When orthorhombic CsI2Br (Pnma) is calculated with r²SCAN, the volume of the conventional unit cell is 727.6 Å³ and the number of atoms in the cell is 16.
When tetragonal CdCuAgSiTe4 (I-4) is calculated with r²SCAN, the conventional cell volume is 475.0 Å³ and the number of atoms in the cell is 16.
We ran r²SCAN+U on triclinic Mn2Cu3Ag3O10 (P-1) and found that its unit cell volume is 225.4 Å³ and its number of atoms in the cell is 18.
We ran HSE06 on orthorhombic Cd2MgS3 (Cmc21) and found that its cell volume is 587.5 Å³ and its number of formula units Z is 4.
When trigonal ZnHg3S2Se2 (P3m1) is calculated with LDA, the unit-cell volume is 198.5 Å³, the number of formula units Z is 1 and the volume per atom is 24.81 Å³.
We ran HSE06 on tetragonal CdMgLi2P2 (P-4m2) and found that its unit cell volume is 109.7 Å³ and its number of formula units Z is 1.
When tetragonal CoFe2Mn (P4mm) is calculated with PBEsol, the cell volume is 43.47 Å³ and the number of formula units Z is 1.
When monoclinic WPbCa2O6 (C2/m) is calculated with r²SCAN, the unit cell volume is 284.9 Å³, the number of formula units Z is 2 and the volume per atom is 14.24 Å³.
We ran vdW-DF-cx on MoO3-II (P21/m) and found that its cell volume is 101.3 Å³ and its number of formula units Z is 2.
We ran LDA on trigonal TlScGeBr6 (P312) and found that its volume of the unit cell (Z = 1) is 276.3 Å³ and its volume per atom is 30.70 Å³.
When orthorhombic V3LaO9 (C2221) is calculated with HSEsol, the unit-cell volume (52 atoms) is 827.3 Å³.
We ran r²SCAN on cubic Zn2CoTa (F-43m) and found that its cell volume V is 216.5 Å³, its number of formula units Z is 4 and its volume per atom is 13.53 Å³.